Q: What does PBEsol give for MgYPd [Pnma, #62]?
A: The unit cell volume (Z = 4) is 252.5 Å³.

Q: What does PET-OMAD-S (machine-learned potential) give for tetragonal K2SnCl6 [P4/mnc]?
A: The unit cell volume (18 atoms) is 495.8 Å³ and the volume per atom is 27.54 Å³.

Q: What does r2SCAN give for LiAlS4 [P21/c]?
A: The unit cell volume (12 atoms) is 211.6 Å³.

Q: What does PBEsol give for Cs2MgPbSe4 [I-42m]?
A: The unit cell volume (Z = 2) is 519.6 Å³ and the volume per atom is 32.47 Å³.

Task: estimate the HSE06 result for NdTeCl [P4/nmm, #129].
Answer: unit cell volume 163.3 Å³ and number of formula units Z 2

Task: estimate the r2SCAN result for LaSc2S3 [P-3m1].
Answer: unit cell volume (Z = 1) 120.5 Å³

Q: What does PBE give for ZnSnN2 [Cm, #8]?
A: The unit cell volume is 112.3 Å³ and the number of atoms in the cell is 8.

Task: estimate the SevenNet-l3i5 (machine-learned potential) result for HfCd [P4/nmm].
Answer: unit cell volume (Z = 2) 88.17 Å³

Q: What does PBEsol give for ScPtNiGa [P-6m2, #187]?
A: The unit cell volume is 123.8 Å³ and the number of formula units Z is 2.

Task: estimate the r2SCAN result for TaPt2Ni [I-4m2, #119].
Answer: unit cell volume 116.2 Å³ and number of atoms in the cell 8

Task: estimate the r2SCAN+rVV10 result for OsOF3 [I4/m].
Answer: unit cell volume 503.6 Å³ and number of formula units Z 8

Q: What does PBEsol give for InGa4N5 [Imm2, #44]?
A: The unit cell volume (20 atoms) is 242.1 Å³.